First-principles data

crystal  space group  method  result
Y2Ge3  Immm  DFT (r2SCAN)  volume of the unit cell (10 atoms) 218.3 Å³
cubic ordered CdTe0.25Se0.75  P-43m, cubic  bond-order (force field)  unit cell volume (8 atoms) 232.6 Å³
orthorhombic Nb1 P2 Ta1  Imm2, orthorhombic  PET-OMat-S+D3(BJ) (machine-learned potential)  unit cell volume 124.4 Å³; number of formula units Z 2
trigonal Ba6 Cl2 H1 N3  P-3m1, trigonal  r²SCAN+rVV10  unit cell volume (Z = 1) 312.1 Å³; volume per atom 26.01 Å³
Pb2HgSnS4  Pmm2  SevenNet-0 (machine-learned potential)  cell volume 201.5 Å³; number of atoms in the cell 8
monoclinic C5 Ta1 Ti5  C2/m, monoclinic  DFT (r2SCAN)  unit cell volume (22 atoms) 247.3 Å³
hexagonal Cu2 La1 Si3  P6/mmm, hexagonal  DFT (r2SCAN)  unit cell volume (Z = 1) 96.36 Å³; volume per atom 16.06 Å³
orthorhombic Ga1 Ge1 La1 Zn2  Imm2, orthorhombic  PET-MAD-S 1.6 (machine-learned potential)  cell volume 194.5 Å³; number of atoms in the cell 10
triclinic C8H7N3O3S  P-1, triclinic  r²SCAN+rVV10  conventional cell volume (Z = 2) 447.9 Å³; volume per atom 10.18 Å³
double perovskite Ba2NiWO6  -  DFT (r2SCAN)  conventional cell volume (40 atoms) 525.6 Å³
hexagonal F6 Hg2 Sn1  P-62m, hexagonal  DFT (r2SCAN)  conventional cell volume (9 atoms) 144.8 Å³
tetragonal Ge1 K1 Li1 P4 Zn1  I-4, tetragonal  r²SCAN+rVV10  unit cell volume (Z = 2) 370.6 Å³
tetragonal Al6 Cu1 Ir1 Ti1  P4mm, tetragonal  MS-PBEl  unit cell volume 157.6 Å³; number of atoms in the cell 9; volume per atom 17.52 Å³
NiFeAl2S5  P63mc  r²SCAN+rVV10  unit cell volume 329.9 Å³; number of formula units Z 2
Ti7Nb2  P-6m2  DFT (PBE)  volume of the conventional unit cell 156.6 Å³; number of atoms in the cell 9; volume per atom 17.40 Å³
rhombohedral Al1 Nb3 O6  R-3, rhombohedral  DFT (r2SCAN)  unit cell volume (hexagonal axes, 60 atoms) 753.6 Å³